Simulation summary

1. Li4Ti2V3O9 (C2/m): r2SCAN+U formation energy per atom -2.6 eV per atom
2. TaI3Cl2 (P-1): r2SCAN+rVV10 volume per atom 35 Å³ per atom
3. CuSi2P3 (Cmc2_1): a calculation of effective masses (r2SCAN on HSE06+D3's structure, without spin-orbit coupling) hole effective mass in the lightest direction 0.49 m_0, highest hole effective mass in any crystal direction 1.51 m_0, separation ΔE between the top valence band and the next lower band at the hole band edge 0.01 eV, minimum CB to CB+1 separation ΔE_min around the CBM 0.00 eV, smallest energy separation to the next band among states near the valence band maximum 0.00 eV, average effective mass of the heavier carrier (r2SCAN) 0.69 m_0
4. Ba4P2O (I4mm): r2SCAN, of the electrons alone, at long wavelengths double refraction 0.046, n 2.707
5. LaRu2Al2 (I4/mmm): DFT-r2SCAN volume per atom 19 Å³ per atom
6. CsNbBr6 (F-43m), temperature: 600, doping: 21: a constant relaxation time in r2SCAN with spin-orbit coupling thermopower at 600 K for electron doping of 10²¹ cm⁻³ within the constant scattering time approximation -168 μV K⁻¹, S (p-type, 10²¹ cm⁻³, 600 K, constant τ) 164 μV K⁻¹
7. Li2Po (Fm-3m): DFT-HSE06 calculated band gap 2.7 eV
8. B2 ScAg: DFT (LDA) electronic DOS in a window of about ±0.4 eV centered on the Fermi energy 1.027 states/eV per atom
9. InI3 (P21/c): r2SCAN+rVV10 density 4.79 g/cm^3, E_hull (compound itself excluded from the hull) 33 meV atom⁻¹, E_coh per atom 2.33 eV per atom; vs measured: density 4.68 g/cm³, cohesive energy 2.06 eV per atom (heats of formation)
10. Pr2ZnTiO6 (R-3): DFT-r2SCAN (remark: 4f moments left out) magnetization M 0.0 μB/atom
11. cubic (3C) C drift region of thickness 10 µm and dopant density 2 × 10^15 cm^-3: PBE bands corrected to HSE06 with PBE electron-phonon scattering, in energy-diffusion and device equations breakdown voltage (BV) 2140 V, peak breakdown field 2.45 MV/cm
12. Hf6O9N2 (P1): DFT-PBE density 9.70 g/cm^3, E_hull (compound itself excluded from the hull) 36 meV atom⁻¹, E_coh per atom 7.59 eV per atom